Calculated properties

- LuAuGe in P6₃mc, #186: PBEsol volume of the unit cell (Z = 2) 116.7 Å³, volume per atom 19.45 Å³
- Sc₂PdO₃S in P6̄m2, #187: PBEsol cell volume V (7 atoms) 100.2 Å³
- Zr₃Ir₂PdAl₃ in P6̄2m, #189: PET-OMat-S (machine-learned potential) volume of the unit cell 158.9 Å³, number of atoms in the cell 9
- Cs₂Co₃S₄ in Ibam, #72: r2SCAN unit cell volume (36 atoms) 884.2 Å³
- euclase (BeAlSiO₄(OH)): revPBE+D3 conventional cell volume (36 atoms) 313.9 Å³
- K2SiSe3 in C2/m: r2SCAN unit cell volume 747.8 Å³, number of atoms in the cell 24
- stannite-type CuZn₂GaS₄: r2SCAN volume of the conventional unit cell (16 atoms) 305.1 Å³, volume per atom 19.07 Å³
- w-BAs: MACE-MPA-0 (machine-learned potential) volume of the conventional unit cell 56.24 Å³, number of atoms in the cell 4
- TaO₂ in Fmm2, #42: r2SCAN+D3(BJ) conventional cell volume 150.1 Å³, number of formula units Z 4, volume per atom 12.51 Å³
- SiGeO₄ in P4̄2₁m, #113: rigid-ion Morse (force field) unit cell volume 106.6 Å³, number of formula units Z 2
- α-ZrNBr: r2SCAN+D3(BJ) volume of the unit cell 128.9 Å³, number of atoms in the cell 6
- Ba₂Mg₂CuAg in Imma, #74: HSE06 cell volume (24 atoms) 771.7 Å³, volume per atom 32.15 Å³
- DyAgSn in P63mc: CHGNet 0.3.0 (machine-learned potential) volume of the unit cell (6 atoms) 143.8 Å³
- Ti₅In₂ in C2/m, #12: r2SCAN volume of the conventional unit cell 258.4 Å³, number of formula units Z 2
- TaNb2TiCo8 in P3m1: PBE unit cell volume (12 atoms) 151.6 Å³, volume per atom 12.63 Å³
- K₃SrPd in P3̄m1, #164: r2SCAN+rVV10 unit cell volume 558.3 Å³, number of formula units Z 2